Simulation summary

Within r²SCAN+rVV10, Pm-3m SmRh(110) on Fm-3m RbH(110) is found to have a shortest distance across of 1.72 Å and an interface dipole of 2.83 eV.
Within OFR2, HfZr6N7 (R-3m) (at 12 GPa) is found to have a density of states within about 0.4 eV of the Fermi level of 0.319 states/eV per atom.
Within HSE06, the (010) surface of RuP2O7 (P-1) (ending in O over O, from the bulk band edges) is found to have a surface ionization energy of 10.01 eV.
frolovite (calcium metaborate tetrahydrate) was studied in r²SCAN+rVV10 shifted to the HSE06 gap, where its refractive index at 589 nm (at 51° from a) equals 1.57, its refractive index at 589 nm (at 44° from c) equals 1.58 and its refractive index at 589 nm (along b) equals 1.59. Experimentally, it has a refractive index of 1.572 (frolovite, at 589 nm).
K3HF2 (P-3m1) was studied in LDA, where its lowest optical phonon at the zone centre (negative if imaginary) equals 89.99 cm⁻¹.
Within r²SCAN+U, Cs2NpO2Br4 (C2/m) is found to have a mean Bader basin volume (Cs) of 40.0 Å³, a mean Bader basin volume (Np) of 16.7 Å³, a mean Bader basin volume (O) of 20.3 Å³ and a mean Bader basin volume (Br) of 40.9 Å³.
Within PBEsol+U, MnRhSnO6 (P4_2nm) (remark: without LO-TO splitting) is found to have a highest zone-center phonon frequency of 748 cm-1.
Within r²SCAN+rVV10, NbB(010) on top of InGaAs2(112) [zincblende (110)] is found to have a shortest distance across of 2.43 Å and an interface dipole of -0.71 eV.
Within r2SCAN, Mg3TaO5 (P3) is found to have a formation energy of -2.93 eV/atom.
HgHfS2 (P3m1) was studied in r²SCAN+rVV10, where its field gradient's asymmetry (Hf) equals 0.00.
Within r2SCAN, Zr4NiSi4 (C2/m) is found to have a reflectance (450 nm) of 47 %, a reflectance (550 nm) of 49 %, a reflectance (633 nm) of 50 % and a reflectance (650 nm) of 50 %.
monoclinic Ba2BiSbO6 (uniaxial strain ε = +1% along [100]) was studied in PBEsol, where its static dielectric constant equals 31.2.